CsCu2F4 in I4_1/a
functional: DFT (r2SCAN)
magnetisation: 0.097 T
spin polarisation at Fermi level: -100 %

RbPdIrO6 in P312
functional: DFT (r2SCAN)
magnetisation: 0.16 T
spin polarisation at Fermi level: 100 %

CsSrVBr6 in P312
functional: r2SCAN+U+rVV10
magnetisation: 0.065 T

Na2MgCrF7 in Imma
functional: r2SCAN+U
magnetisation: 0.26 T

Ti3Co5P4 in Pm
functional: DFT (r2SCAN)
magnetisation: 0.31 T
spin polarisation at Fermi level: 4 %

Cs3VCl7 in P4/mbm
functional: r2SCAN+U+rVV10
magnetisation: 0.034 T

V5Cr4Co in P4/mmm
functional: DFT (r2SCAN)
magnetisation: 0.095 T
spin polarisation at Fermi level: -70 %

Ti3RhPtIn3 in P-6
functional: DFT (r2SCAN)
magnetisation: 0.003 T
spin polarisation at Fermi level: -3 %